Calculated properties

PBEsol run on In5N2PAs2 (space group R3m) finished: cell volume V (hexagonal axes) = 662.0 Å³, number of atoms in the cell = 30, volume per atom = 22.07 Å³
r2SCAN run on La₂MnPt₃Ge₄ (space group #115) finished: unit cell volume (Z = 1) = 195.6 Å³
PBEsol run on lanthanum scandium oxide (LaScO₃) (space group #161) finished: unit cell volume (hexagonal axes, Z = 6) = 395.8 Å³
r2SCAN run on BaHf4N6 (space group P21/m) finished: unit cell volume (Z = 2) = 333.3 Å³